First-principles data

RPBE gives Cu4BiNa2O8 (1 2 0) in P2_1/c, #14 (remark: relaxed again to a b axis 6% longer than its try's) a RPBE-calculated oxygen adsorption energy ΔE_O* of 2.79 eV, an OOH adsorption energy (RPBE) of 3.92 eV and a relative adsorption energy E_ad(O) − E_ad(OOH) at the RPBE level of -1.14 eV.